Calculated properties

DFT (r2SCAN) predicts that Sc6FeTe2 in P-62m (no spin) has an atomic volume of 22 Å³/atom. mBEEF gives Y4AgLi3Se8 in #164 an atomic volume of 24 Å³/atom.